Computed values

compound, symmetry, system, theory, calculated band gap [eV]
CaV0.25Ti0.75O3, Pnma, random alloy, HSE, 2.40